Simulation summary

Within hybrid DFT (HSE06), Ca4IrO6 (R-3c, No. 167) is found to have a computed minimum direct band gap of 1.34 eV. Rb2GdScO4 (P2/m, No. 10) was studied in an estimate of Ce³⁺'s light (r2SCAN+U ΔSCF and a learned potential's force constants, scaled to measurement), where its estimated Ce³⁺ 5d→4f emission energy equals 1.66 eV. Within DFT (r2SCAN), SrMgPt2Sn (I-4m2, No. 119) is found to have a cell volume per atom of 22.2 A^3/atom. Within r2SCAN with the coupling to phonons, LaB (Cmcm, No. 63) (spin-orbit: if heavy) is found to have a linear specific heat coefficient γ_el (r2SCAN, incl. any SOC correction) of 5.77 mJ/(mol K²). VNi15Si4 (P4/mmm, No. 123) was studied in DFT (r2SCAN), where its lightness in the CIE L*a*b* color space equals 86, its a* equals -2, its b* value equals 6 and its chroma in the CIE L*a*b* colour space equals 6. Within strained cells' stresses (r2SCAN+rVV10), potassium tetraselenoantimonate (R3c, No. 161) is found to have an AMSET input longitudinal modulus of 26 GPa. Cs(Rb) in RbH3O2 (Cmc2_1, No. 36) (substituted fraction x = 1/6) was studied in hybrid DFT (HSE06), where its substitution energy E_sub equals 0.07 eV. Within hybrid DFT (HSE06), Y4ZrCu (P4/mmm) is found to have an electronic density of states near the Fermi level (within about 0.2 eV) of 0.846 states/eV per atom. Within r2SCAN+DMFT at 600 K with a fixed double counting, MnTiN (P4/mmm, No. 123) (double counting: fixed, bands: r2scan, kelvin: 600) is found to have a minimum of the magnetic-ion character at the VBM and at the CBM (DMFT, 0 if gapless or if the gap is set by a wide band) of 0.00 %. Within r2SCAN + SOC, Ti2VNi (P4/mmm, No. 123) is found to have an orbital moment μ_L of V for spins parallel to the c axis of -0.016 μ_B and an orbital magnetic moment of vanadium with spins along the a axis of -0.015 μ_B. Within DFT (r2SCAN), Y2P4O13 (C222_1, No. 20) is found to have a bulk modulus K of 76 GPa. CaInO6I (P312, No. 149) was studied in r2SCAN+D3(BJ)-ATM, where its reciprocal of the direction-averaged inverse hole effective mass equals 4.228 m0. low-temperature 2H-barium manganite (300 K) was studied in r2SCAN+U, where its κ_L,a equals 2.3 W m⁻¹ K⁻¹, its κ_L along b equals 2.3 W m⁻¹ K⁻¹ and its κ_L,c equals 33 W m⁻¹ K⁻¹. I4/mmm WSi2(001) on R-3m BaTiF6(10-10) was studied in r2SCAN+rVV10 (remark: this method failed a lab check: work of separation), where its ideal work of separation (W_sep) equals 0.38 J m⁻². CoNiPdPt (I-4m2) was studied in DFT (r2SCAN), where its magnitude of e²qQ/h at the Ni site equals 12.9 MHz, its highest pure quadrupole resonance frequency of nickel equals 6.46 MHz, its electric field gradient V_zz at Pd equals 3.38 ×10²¹ V/m², its electric field gradient asymmetry η at the palladium nucleus equals 0.00, its magnitude of e²qQ/h at the Pd site equals 53.9 MHz and its highest pure quadrupole resonance frequency of palladium equals 16.2 MHz. CrNi2Cu (P4/mmm, No. 123) was studied in DFT (r2SCAN), where its highest spin moment in any atom-centred sphere equals 2.46 μ_B. Within HSE06 + SOC, the In0.0625Al0.125Ga0.8125As/AlGaAs (Al fraction 0.5) heterojunction grown on GaAs(001) is found to have a CBO (Al0.5Ga0.5As relative to In0.0625Al0.125Ga0.8125As) of 0.349 eV, a VBO (In0.0625Al0.125Ga0.8125As relative to Al0.5Ga0.5As) of 0.248 eV, a computed band gap E_g of In0.0625Al0.125Ga0.8125As of 1.359 eV and a computed band gap E_g of Al0.5Ga0.5As of 1.956 eV. Within DFT (r2SCAN), Mg3O2 (I4/mmm, No. 139) is found to have a magnetization M of 0.00 Bohr magnetons per atom. Co2AuO4H (R-3m, No. 166) was studied in r2SCAN+U, where its modulus of rigidity equals 78 GPa and its Young's modulus (Y) equals 209 GPa. Within r2SCAN+U and HSE06, Ba2Co(PO4)2 (P2_1/c, No. 14) is found to have a ν of the strongest IR band of 989 cm-1, an I_IR of the strongest band of 1358 km/mol, a sum of IR intensities of 8097 km/mol and a highest LO frequency of the IR-active modes of 1167 cm-1. Within DD-r2SCANH, MgZnO2 (P-4m2, No. 115) is found to have a computed energy band gap of 4.86 eV. When Mg0.5Zn0.5O (alloy) is measured, the band gap is 4.5 eV (film). Within r2SCAN and r2SCAN+rVV10, CuCdAlTe3 (Cm, No. 8) is found to have a highest LO frequency of the IR-active modes of 341 cm-1. Within DFT (r2SCAN), Ba3Au3Zn (C2/m, No. 12) is found to have a distance between the nearest gold and zinc atoms of 2.61 Å, a nearest-neighbour Au–Au distance of 2.94 Å, a distance between the nearest barium and gold atoms of 3.37 Å and a distance between the nearest barium and zinc atoms of 3.44 Å. TaRhCu (Imm2) was studied in DFT (r2SCAN), where its N(E_F) equals 0.58 per eV per atom.